When a-Si$_{0.95}$Mg$_{0.05}$O$_{1.52}$N$_{0.29}$ is calculated with r²SCAN+rVV10 (remark: a learned potential made the glass; the cells have voids), the mean Born charge (Mg) is 2.00 e, the mean Born charge (N) is -1.97 e, the mean Born charge (O) is -1.68 e and the mean Born charge (Si) is 3.17 e.